Calculated properties

Ir(111) on top of Ta2C(01−11) | r2SCAN+rVV10 (remark: this method failed its lab check) | work of separation W_sep 4.96 J/m² | adhesion work (no more than twice the surface energy of the metal) 4.96 J/m² | contact angle 45 °
Pnma PbCl2(101) on an I-42d AgInSe2(110) substrate | r2SCAN+rVV10 | work of separation W_sep 0.48 J/m² | shortest nearest-neighbor distance across the interface 2.57 Å | interfacial dipole -0.48 eV
P42/mnm MoO2(100) on a P63/mmc Ti2AlN(0001) substrate | r2SCAN+rVV10 | work of separation W_sep 5.07 J/m² | shortest nearest-neighbor distance across the interface 1.93 Å | contact potential difference V_CPD 1.48 eV
Pbam PbZrO3(011) on a P-3m1 BaMg2Sb2(10-11) substrate | r2SCAN+rVV10 | work of separation W_sep 1.05 J/m² | shortest nearest-neighbor distance across the interface 1.92 Å | interfacial dipole 0.33 eV